When fluorite CaF2 (111) on top of rhombohedral RbTmS2 (0001) is calculated with r2SCAN+rVV10, the work of separation per unit area is 0.205 J m-2, the shortest interfacial contact distance is 3.09 Å and the interface dipole is 0.439 eV.
When monoclinic As2Te3 (001) on top of hexagonal LaSeF (0001) is calculated with r2SCAN+rVV10, the work of separation per unit area is 0.37 J m-2, the shortest interfacial contact distance is 2.89 Å and the interface dipole is 0.41 eV.
When orthorhombic Ca2Si (001) on top of tetragonal Nd2O2Te (101) is calculated with r2SCAN+rVV10, the work of separation per unit area is 0.90 J m-2, the shortest interfacial contact distance is 2.28 Å and the interface dipole is 1.64 eV.
We ran r2SCAN+rVV10 on Bi(0001) on TaN-ended TaN(10−11) (tungsten carbide structure) and found that its interface separation energy is 1.18 J m-2, its adhesion work (no more than twice the surface energy of the metal) is 0.62 J m-2, its Young's contact angle is 0 deg and its interfacial separation is 2.65 Å.
We ran r2SCAN+rVV10 on tetragonal ZnGeP2 (101) on top of tetragonal CuInS2 (101), coincidence cell 2 and found that its work of separation per unit interface area is 1.13 J m-2, its shortest interfacial contact distance is 2.19 Å and its interface dipole is -0.16 eV.
We ran r2SCAN+rVV10 on bcc W (100) on top of rhombohedral AlF3 (01-12) (remark: this method failed a lab check: work of separation) and found that its work of separation per unit area is 0.939 J m-2.
When P63/mmc Os(0001) on Fm-3m CdO(100) is calculated with r2SCAN+rVV10 (remark: this method failed a lab check: work of separation), the work of separation per unit area is 1.83 J m-2.
We ran r2SCAN+rVV10 on orthorhombic Ba2ZnSb2 (010) on top of tetragonal HfO2 (001) and found that its work of separation per unit area is 0.93 J m-2, its shortest interfacial contact distance is 2.75 Å and its interface dipole is -1.62 eV.
We ran r2SCAN+rVV10 on tetragonal Sr4P2O (001) on top of monoclinic HfSe3 (001) and found that its work of separation per unit area is 0.63 J m-2, its shortest interfacial contact distance is 3.06 Å and its interface dipole is -1.58 eV.
When tetragonal PbTiO3 (100) on top of monoclinic AlNbO4 (001) is calculated with r2SCAN+rVV10, the work of separation per unit area is 1.76 J m-2, the shortest interfacial contact distance is 1.96 Å and the interface dipole is -0.656 eV.
When cubic Dy2O3 (110) on top of zinc-blende ZnTe (110) is calculated with r2SCAN+rVV10, the work of separation per unit area is 0.536 J m-2, the shortest interfacial contact distance is 1.90 Å and the interface dipole is -1.05 eV.
When Pnma PtGe(001) on R-3m KLaO2(10-14) is calculated with r2SCAN+rVV10 (remark: this method failed a lab check: work of separation), the work of separation per unit area is 1.05 J m-2.
When Pm-3m LuPd(110) on I-42d ZnGeP2(110) is calculated with r2SCAN+rVV10 (remark: this method failed a lab check: work of separation), the work of separation per unit area is 1.95 J m-2.
When cubic CrN (100) on top of cubic TlBr (110) is calculated with r2SCAN+rVV10, the work of separation per unit area is 0.68 J m-2 and the shortest interfacial contact distance is 2.69 Å.
When P21 HfZrO4(001) [ferroelectric hafnia (100)] on Pmc21 ScAlN2(010) [wurtzite (10-10)] is calculated with r2SCAN+rVV10, the work of separation per unit area is 2.08 J m-2, the shortest interfacial contact distance is 2.06 Å and the interface dipole is 1.91 eV.
When orthorhombic BeSiN2 (010) on top of orthorhombic Si2CN4 (100) is calculated with r2SCAN+rVV10, the work of separation per unit area is 2.26 J m-2, the shortest interfacial contact distance is 1.72 Å and the interface dipole is 0.472 eV.
When cubic InSb (110) on top of cubic RuGe (110) is calculated with r2SCAN+rVV10, the work of separation per unit area is 1.83 J m-2, the shortest interfacial contact distance is 2.66 Å and the interface dipole is -0.744 eV.
We ran r2SCAN+rVV10 on monoclinic NbAs2 (001) on top of orthorhombic SnS (100) (remark: this method failed a lab check: work of separation) and found that its work of separation per unit area is 1.53 J m-2.
When Pm-3n Nb3Ge(100) on P63/mmc Ta2GaC(0001) is calculated with r2SCAN+rVV10, the work of separation per unit area is 4.81 J m-2, the shortest interfacial contact distance is 2.74 Å and the Φ(Nb3Ge) − Φ(Ta2GaC) is -0.98 eV.
We ran r2SCAN+rVV10 on zinc-blende AlSb (110) on top of chalcopyrite AgAlTe2 (110) and found that its work of separation per unit interface area is 1.13 J m-2, its shortest interfacial contact distance is 2.64 Å and its interface dipole is 0.06 eV.
When cubic Co2MnSi (110) on top of rock-salt KH (100), coincidence cell 2 is calculated with r2SCAN+rVV10 (remark: this method failed a lab check: work of separation), the work of separation per unit area is 0.768 J m-2.
When I4/mmm Pr2O2Te(103) on R-3 Ba2BiSbO6(10-14) is calculated with r2SCAN+rVV10, the work of separation per unit area is 0.94 J m-2, the shortest interfacial contact distance is 2.41 Å and the interface dipole is 0.66 eV.
We ran r2SCAN+rVV10 on Pm-3m PrHg(110) on I4/mmm La2O2Te(103) (remark: this method failed a lab check: work of separation) and found that its work of separation per unit area is 1.01 J m-2.
We ran r2SCAN+rVV10 on cubic TlBr (110) on top of hexagonal MoTe2 (0001) and found that its work of separation per unit area is 0.316 J m-2, its shortest interfacial contact distance is 3.64 Å and its interface dipole is 0.170 eV.